| compound | space group | functional | result |
|---|---|---|---|
| orthorhombic MgBaTe₂ | Pnma, #62 | r²SCAN+rVV10 | unit cell volume (Z = 4) 556.0 Å³ |
| orthorhombic ThTe₂ | Pnma, #62 | optB88-vdW | unit-cell volume 383.7 Å³; number of atoms in the cell 12 |
| Ba2CdMnO4 | P3121 | r²SCAN+U | cell volume 446.4 Å³; number of atoms in the cell 24; volume per atom 18.60 Å³ |
| rhombohedral InLaSrSiO₆ | R3, #146 | r²SCAN | unit cell volume (hexagonal axes) 354.9 Å³; number of formula units Z 3; volume per atom 11.83 Å³ |
| Si5C | P3m1 | PET-OMat-S (machine-learned potential) | conventional cell volume (Z = 1) 101.1 Å³ |
| rhombohedral WNa₃O₃F₃ | R3, #146 | PET-MAD-S 1.6 (machine-learned potential) | volume of the conventional unit cell (hexagonal axes) 394.6 Å³; number of formula units Z 3 |
| cubic FeVSb | - | rSCAN | unit cell volume 190.3 Å³; number of atoms in the cell 12 |
| tetragonal NaIF | I4/mmm, #139 | SevenNet-0 (machine-learned potential) | cell volume 280.0 Å³; number of atoms in the cell 12; volume per atom 23.33 Å³ |
| tetragonal InNi₄La₂As₃ | P4̄m2, #115 | r²SCAN | cell volume 176.8 Å³; number of atoms in the cell 10 |
| rhombohedral Bi₆O₈S | R3̄, #148 | optPBE-vdW | volume of the unit cell (hexagonal axes, 45 atoms) 827.6 Å³ |
| triclinic Cs₄Se₂TeS₃ | P1, #1 | PBEsol | conventional cell volume 355.5 Å³; number of atoms in the cell 10 |
| monoclinic TiPbO₃ | C2/m, #12 | SevenNet-0 (machine-learned potential) | cell volume (20 atoms) 286.4 Å³ |
| rhombohedral Hg₃ZnS₃Se | R3m, #160 | GAM | unit cell volume (hexagonal axes) 655.0 Å³; number of formula units Z 3; volume per atom 27.29 Å³ |
| hexagonal GaNaPH | P6₃mc, #186 | PBEsol | unit cell volume 135.5 Å³; number of formula units Z 2; volume per atom 16.94 Å³ |
| orthorhombic Sc₈CsTe₁₀ | Pmm2, #25 | r²SCAN | cell volume V 591.9 Å³; number of formula units Z 1 |
| monoclinic Sn₂K₂Se₅ | C2/c, #15 | LDA | volume of the unit cell 1016 Å³; number of atoms in the cell 36; volume per atom 28.21 Å³ |
| Li4Mn2AgAs3 | Imm2 | r²SCAN | unit cell volume 340.4 Å³; number of formula units Z 2 |
| tetragonal SnGe | I4̄m2, #119 | GFN1-xTB (tight binding) | cell volume V 113.1 Å³; number of atoms in the cell 4 |
| InGa3N3As | P3m1 | AM05 | volume of the unit cell (Z = 1) 121.8 Å³ |
| rhombohedral Mo₄Se₃ | R3̄m, #166 | r²SCAN+rVV10 | cell volume (hexagonal axes, 21 atoms) 365.0 Å³ |
| LiIn | Fd-3m | PET-OMat-S (machine-learned potential) | unit cell volume (Z = 8) 327.8 Å³; volume per atom 20.49 Å³ |
| C36 ZrFe2 | P63/mmc | r²SCAN | cell volume V 359.5 Å³; number of atoms in the cell 24 |
| monoclinic TaYS₄ | P2/m, #10 | BEEF-vdW | unit-cell volume (Z = 1) 150.4 Å³ |
| tetragonal Al₃Rh₂Mn | P4/mmm, #123 | PBEsol | unit cell volume (6 atoms) 77.22 Å³ |